Calculated properties

- CuRh(SO4)2 (112) surface (No. 12): DFT (r2SCAN) work function φ 6.79 eV
- tI32-BaGe3: DFT (r2SCAN) hyperbolic bandwidth 0.26 eV, mean imaginary dielectric constant ε₂ due to interband transitions at wavelengths of 800 to 2500 nm 36
- TiTaZn2 (No. 123): DFT (r2SCAN) V_zz at the Ti nucleus 1.82 ×10²¹ V/m², Ti-site field-gradient asymmetry parameter 0.00, magnitude of e²qQ/h at the Ti site 10.8 MHz, frequency of the uppermost Ti NQR line 2.32 MHz, V_zz at the Ta nucleus 20.1 ×10²¹ V/m², Ta-site field-gradient asymmetry parameter 0.00
- LaTiSnO6 (No. 82): DFT (r2SCAN) near-Fermi-level density of states (DOS, window half-width ≈ 0.4 eV) 0.663 states/eV per atom
- C8H6FKO3 (P21/c): r2SCAN+rVV10 mean atomic volume 10.5 A^3/atom
- Rb2AuBr (No. 63): DFT (PBEsol) lowest zone-centre optic mode frequency (negative when imaginary) 19.66 cm-1
- Ti4ZnGaC2 (No. 187): DFT (r2SCAN) 400–700 nm absorption cross section per volume of a sphere in water in the small-particle limit 14 μm²/μm³, 700–1350 nm absorption cross section per volume of a sphere in water in the small-particle limit 6.7 μm²/μm³
- La2O (110) surface (No. 123), 7.7 Å thick film: HISS calculated electronic band gap 0.00 eV
- Co5RhAl6 (No. 65): DFT (r2SCAN) formation enthalpy -0.63 eV atom⁻¹
- MnPt2Zn2 (No. 65): DFT (r2SCAN) d ln M/d ln V 0.39, modulus of hydrostatic compression 152 GPa
- LaV3O9 (C2221): DFT (r2SCAN) phonon free energy at 50 K 72 meV/atom, phonon free energy at 100 K 69 meV/atom, phonon free energy at 200 K 57 meV/atom, phonon free energy at 298 K 37 meV/atom, phonon free energy at 600 K -58 meV/atom, phonon free energy at 1000 K -237 meV/atom
- TlHF2 (R-3m), +0.5% uniaxial strain along [0001]: vdW-DF3-opt2 E_strained − E_unstrained 0.017 meV/atom, longitudinal stress in uniaxial tension (+) or compression (−) 0.074 GPa
- Ba8Zr3Sb4O24 (No. 139), T = 300 K: DFT (r2SCAN) median heat-carrier MFP 53 nm, median group velocity of heat-carrying phonons 3.1 km/s, median τ of heat-carrying phonons 15 ps
- PdAu2Ga6 (Immm): DFT (r2SCAN) real permittivity ε′ at 633 nm -8.3, imaginary part of the dielectric constant at a wavelength of 633 nm 15
- LaInWO6 (No. 163): DFT (r2SCAN) electronic dielectric constant 4.48, ionic permittivity 34.7, RI 2.12, refractive index anisotropy (Δn) 0.167, sub-gap reflectivity R 0.128, electronic polarizability volume 16.5 Å³ per formula unit
- InCrO4 (No. 63): hybrid DFT (HSE06) calculated electronic band gap 2.28 eV
- CaMnSi (No. 129): r2SCAN+rVV10 V_zz at the Ca nucleus 0.154 ×10²¹ V/m², Ca-site field-gradient asymmetry parameter 0.00, magnitude of e²qQ/h at the Ca site 0.152 MHz, frequency of the uppermost Ca NQR line 0.032 MHz, V_zz at the Mn nucleus 1.64 ×10²¹ V/m², Mn-site field-gradient asymmetry parameter 0.00
- Ca2MnIrO6 (No. 12): r2SCAN+U magnetisation μ_0M 0.21 T, spin polarization P at the Fermi energy 100 %
- YGe (No. 11): HSE12 calculated electronic band gap 0.00 eV; vs measured: YGe (Cmcm): band gap = 0 eV (metallic, no gap)
- Ba3Pt4Ge4 (No. 71): DFT (r2SCAN) mean atomic volume 23.7 A^3/atom
- Y5Pd2Al4 (No. 55): DFT (r2SCAN) B_0 76 GPa
- gallium phosphide (100)/silver aluminum selenide (101) junction: r2SCAN+rVV10 with HSE06 band edges valence band discontinuity ΔE_v (positive if higher in the film) 0.64 eV, conduction band discontinuity ΔE_c (positive if higher in the film) 0.54 eV
- LaPt2PdSi2 (No. 164): AM05 (remark: doubtful: it includes the strain energy of another functional's geometry) formation enthalpy -1.00 eV atom⁻¹
- palladium disulfide/WTeSe bilayer: r2SCAN+rVV10 with HSE06 band edges conduction band discontinuity ΔE_c (positive if higher in the top layer) -0.0662 eV